| Crystal | Space group | System | Theory | Defect formation energy ΔHD,q (q = +1, EF = EV) [eV] | Defect formation energy ΔHD,q (q = 0, EF = EV) [eV] |
|---|---|---|---|---|---|
| ZnInGaO4 | No. 160 | interstitial lithium (Li_i), under the most favorable growth conditions for the defect | r2SCAN with HSE06 band edges | -1.70 | 1.28 |